First-principles data

HSE06 run on Ag₃NbSe₂S₂ (Cmm2), silver on the niobium site (Ag_Nb) (remark: further charges may be stable) finished: transition level below conduction band (+1/0) = 2.11 eV, transition level above valence band (0/-1) = 0.87 eV, transition level below conduction band (0/-1) = 1.41 eV, transition level above valence band (-1/-2) = 2.12 eV, transition level below conduction band (-1/-2) = 0.16 eV
r2SCAN run on Sc₂Pt₂Al₃Ge (Cm) finished: states at the Fermi level per eV per atom of its element (Sc 3d) = 0.45, states at the Fermi level per eV per atom of its element (Pt 5d) = 0.10, states at the Fermi level per eV per atom of its element (Al 3p) = 0.15, states at the Fermi level per eV per atom of its element (Ge 4s) = 0.017, states at the Fermi level per eV per atom of its element (Ge 4p) = 0.14
r2SCAN run on Ta5Ge3 (I4/mcm) finished: volume = 16 Å³ per atom
r2SCAN run on Cu₃GaS₄ (Pmn2₁) finished: calculated band gap = 0.0 eV
r2SCAN+U run on Y2NiSiO6 (P21) finished: volume = 12 Å³ per atom
r2SCAN run on As_Si at the ZrSi₂(010)/Si(001) interface, at a coverage of 1.69 × 10¹⁴ atoms cm⁻² (remark: an idealized interface; this method failed its lab check) finished: shift of the electron barrier (doped less clean) = -0.05 eV
HSE06 + SOC run on SrV₂O₆ (Pnma), holes in the valence band (remark: The holes are so heavy that they may hop rather than move in bands, which the calculation assumes) finished: highest power factor over relaxation time (600 K) = 15 ×10¹⁰ W/(m K² s), highest power factor over relaxation time (900 K) = 17 ×10¹⁰ W/(m K² s)
HSE06 run on ordered Ba₀.₅Sr₀.₅ZnOSe (P3m1), zinc vacancy defect (Vac_Zn), 1c site (2/3, 1/3, 0.77) finished: transition level above valence band (0/-2) = 1.50 eV, transition level below conduction band (0/-2) = 1.63 eV
r2SCAN run on Sr3Zn9In2 (Immm) finished: nearest neighbours (Zn–Zn) = 2.62 Å, nearest neighbours (Zn–In) = 2.77 Å, nearest neighbours (Sr–Zn) = 3.18 Å
HSE06 run on Cu₂ZnSn₀.₃₇₅Ge₀.₆₂₅S₄ (I4̄), substitutionally disordered alloy finished: calculated band gap with spin-orbit coupling = 1.63 eV, calculated gap bowing = 0.19 eV
r2SCAN+rVV10 with HSE06 band edges run on cubic AlP(110)/cubic GaAs(110) interface (remark: this method missed its lab check) finished: conduction offset (film less substrate) = -0.34 eV
BEEF-vdW run on Fe5Co6In (Immm) finished: net magnetic moment = 1.9 μB per atom
HSE06 + SOC run on Ge/Al0.6875Ga0.3125As0.5P0.5 on Ge(110) finished: hole barrier from the first layer into the second = 1.208 eV, calculated first layer's gap = 0.716 eV, calculated second layer's gap = 1.982 eV
r2SCAN run on Zr₇AgGa₂ (P4/mmm) finished: net magnetic moment = 0.0 μB per atom
r2SCAN+rVV10 run on Fm-3m Au(100) on Pnma Sn2S3(001) (remark: this method failed a lab check: work of separation) finished: work of separation = 0.732 J/m²
r2SCAN+rVV10 run on LaSc₅Sb₆ (C2/m) (remark: metallic, and in good metals electrons carry most of the heat) finished: bulk over shear modulus = 1.79, longitudinal sound speed = 4.59 km/s, transverse sound speed = 2.60 km/s, mean sound speed = 2.89 km/s, Debye temperature = 287 K, minimum lattice thermal conductivity = 0.61 W/(m K)
HSE06 run on RuSn₂ (I4/mcm), substitutional germanium impurity at the tin site (Ge_Sn), 6.25% Ge doping finished: density of states within about 0.4 eV of the Fermi level = 0.438 states/eV per atom
HSE06 run on C₁₄H₁₂Ag₂N₂O₄ (C2/c) finished: calculated least direct gap = 3.27 eV, calculated band gap with spin-orbit coupling = 3.24 eV
r2SCAN+rVV10 run on La₂MgAs₂ (P4/mbm) finished: volume = 26 Å³ per atom
r2SCAN+U shifted to the HSE06 gap run on BeFeGe₂O₆ (C2/c) finished: refractive index at 589 nm (at 24° from c) = 1.81, refractive index at 589 nm (at 46° from a) = 1.82, refractive index at 589 nm (along b) = 1.83
r2SCAN+rVV10 with HSE06 band edges run on rhombohedral MoS₂(0001)/cubic ZnAl₂O₄(111) interface finished: valence offset (film less substrate) = 0.270 eV, conduction offset (film less substrate) = -4.36 eV
r2SCAN + SOC run on Zr₂NiAs₂ (P6₃/mmc) (remark: The undoped crystal's own electrons and holes change the coefficient by 10 μV/K or more up to 10²¹ per cm³ at 300 K, up to 10²¹ at 600 K and up to 10²¹ at 900 K, and the second set's often at heavier doping and lower temperature too. Those values, of which some even have their sign reversed, hang on the overlap, and on giving electrons and holes the same relaxation time. r2SCAN can close a real gap. HSE06 gives these bands no gap) finished: undoped Seebeck coefficient (300 K) = -16 μV/K, undoped Seebeck coefficient (600 K) = -31 μV/K, undoped Seebeck coefficient (900 K) = -37 μV/K
r2SCAN run on ZrSiO₄ (I4₁/amd), Vac_O-mediated S_O diffusion, zircon-type, charge state +2 finished: migration barrier (in all three dimensions) = 2.49 eV
r2SCAN+rVV10 run on ordered ZnTe₀.₅Se₀.₅ (R3m) finished: calculated least direct gap = 1.03 eV, calculated band gap with spin-orbit coupling = 0.77 eV [observed: ZnTe0.5Se0.5 (alloy, F-43m): band gap = 2.3 eV, band gap = 2.12 eV]
r2SCAN run on Na₂BeF₄ (P2₁/c) finished: highest phonon frequency = 946 cm-1, highest longitudinal phonon frequency at gamma = 946 cm-1, mean phonon frequency = 328 cm-1, Debye temperature of the mean phonon frequency = 629 K, widest phonon gap = 203 cm-1, zero point energy = 61.0 meV/atom
r2SCAN run on HfNb2Ru5B2 (Cmmm) finished: states at the Fermi level per eV per atom of its element (Hf 5d) = 0.13, states at the Fermi level per eV per atom of its element (Nb 4d) = 0.35, states at the Fermi level per eV per atom of its element (Ru 4d) = 0.19, states at the Fermi level per eV per atom of its element (B 2p) = 0.089
r2SCAN run on Sr₄Ga₂O₇ (P2₁/c) finished: formation energy = -2.7 eV per atom
r2SCAN run on V₅Mo₄Re (P4/mmm) finished: unscreened plasma energy of free electrons = 7.08 eV, least unscreened plasma energy over polarisations = 6.46 eV, lowest plasmon = 11.42 eV, plasmonic quality −ε1/ε2 at 633 nm = 0.04, sunlight absorbed by an opaque piece = 34 %, daylight through a 10 nm film = 16 %
HSE06 run on YbAuSb (P6₃mc) finished: calculated band gap with spin-orbit coupling = 0.00 eV
vdW-DF-C09 run on Pb7S2SeTe4 (R3m) (remark: doubtful: it includes the strain energy of another functional's geometry) finished: formation energy = -0.5 eV per atom
r2SCAN+rVV10 run on ZrSiTe₄ (Cmc2₁) finished: mean on site force constant (Zr) = 179 N/m, mean on site force constant (Si) = 134 N/m, mean on site force constant (Te) = 104 N/m
r2SCAN run on NaZnF₄ (P2₁/c) finished: other spins edge below the valence band top = 0.03 eV, other spins edge above the conduction band bottom = 6.43 eV